Within r²SCAN, Hf_i migration in zinc blende ZnSe (F-43m) (q=+4) (remark: In r2SCAN a form with the displaced host atom further from the guest, or the host further rearranged, lies up to 0.1 eV below the lowest compact form) is found to have a migration barrier for 3D percolation of 0.94 eV.
Within HSE06, H_i migration in 3C-silicon carbide (F-43m) (q=+1) is found to have a migration barrier for 3D percolation of 0.58 eV.
Within HSE06, Br_i migration in zinc blende cadmium telluride (F-43m) (q=-1) is found to have a migration barrier for 3D percolation of 0.74 eV.
Within RPA+ on HSE06's orbitals, B_i migration in monoclinic zirconium dioxide (q=+3) (remark: this method missed its lab check) is found to have an Em along [0 0 1] of 0.61 eV.
Within r²SCAN, interstitial vanadium diffusion in orthorhombic disilicon dinitride oxide (Cmc21) (q=+2, unpaired electrons: 3) is found to have an Em along [0 0 1] of 0.70 eV.
Within r²SCAN, W_i migration in zinc blende gallium arsenide (F-43m) (q=+2, unpaired electrons: 2) (remark: The search reached its limit of time before it had tried every likely hop, so a lower path is likelier than usual; If the spin changes on the way, to 4 unpaired electrons, the barrier in r2SCAN could be as low as 1.17 eV; If the spin changes on the way, to 4 unpaired electrons, the barrier in HSE06 could be as low as 1.24 eV) is found to have a migration barrier for 3D percolation of 1.38 eV.
Germanium vacancy migration in Ti2Ge3Si (Pmma) (path: the easiest) was studied in r2SCAN on a learned potential's paths, where its migration energy barrier equals 0.12 eV.
Diffusion of gallium-site beryllium via gallium vacancies in β-gallium(III) oxide (C2/m) (q=-4) was studied in HSE06 (remark: The guest and the vacancy have formal charges of one sign, so they may repel, and be kept together only by the definition), where its Em along [0 0 1] equals 1.72 eV and its highest saddle-point energy for solute jumps equals 1.66 eV.
Within HSE06, Sb_i migration in zinc blende aluminum arsenide (F-43m) (q=+1) is found to have a migration barrier for 3D percolation of 1.00 eV.
Within r²SCAN, Pd migration by the interstitial mechanism in ZrSiO4 (I41/amd) (zircon-type, charge 0) is found to have an Em along [0 0 1] of 0.06 eV and an Em (3D, upper bound) of 2.34 eV.
Within CCSD(T) embedded in RPA+, Hf_i migration in zinc blende ZnS (q=+4) (remark: In r2SCAN a form with the displaced host atom further from the guest, or the host further rearranged, lies up to 0.3 eV below the lowest compact form; this method missed its lab check) is found to have a migration energy Em for 3D transport of 0.86 eV.
Cu_i migration in CuZrTiSe4 (Imma) (path: the easiest) was studied in r2SCAN on a learned potential's paths, where its migration energy barrier equals 0.20 eV.
S_i migration in tolovkite (IrSbS) (P213) (path: the easiest) was studied in r2SCAN on a learned potential's paths, where its migration energy barrier equals 1.08 eV.
Within RPA+ on r2SCAN's orbitals, La_i migration in β-silicon nitride (q=+3) (remark: this method missed its lab check) is found to have an Em along [0 0 1] of 0.37 eV.
Au_i migration in rock salt magnesium oxide (q=-1) was studied in RPA+ on r2SCAN's orbitals (remark: this method missed its lab check), where its migration energy Em for 3D transport equals 0.94 eV.
Within RPA+ on HSE06's orbitals, Co migration by the interstitial mechanism in SiGe (ordered zinc-blende, charge +1, unpaired electrons: 2) is found to have a migration energy Em for 3D transport of 0.72 eV.